When an orthorhombic Zr$_2$Ti$_3$N$_5$(0 1 0) slab [Immm] (4.4 Å film) is calculated with DFT (LDA) (remark: doubtful: it includes the strain energy of another functional's geometry), the surface energy γ is 1.80 J/m².